Simulation summary

| compound | space group | functional | theoretical band gap [eV] |
|---|---|---|---|
| orthorhombic sodium tellurate | No. 55 | HSE06 | 3.47 |
| tetragonal Ag$_2$CuNiIn$_8$ | No. 89 | GGA-PBEsol | 0.00 |
| RbBiSiS4 | P21/c | r2SCAN+rVV10 | 2.28 |
| RaZr4S8 | R-3m | r²SCAN | 0.00 |